DFT results

1. ThIBr₃ [C2/m], (001) facet: band alignment (HSE06, as a correction to r2SCAN+rVV10) (remark: the crystal distorts in a learned potential) min(CBO, VBO) with respect to rutile TiO₂ (HSE06) -1.04 eV, VBO relative to rutile TiO₂ (HSE06, positive for a VBM below that of the rutile) -1.04 eV, HSE06 conduction band offset at the most stable surface relative to rutile TiO₂ 1.26 eV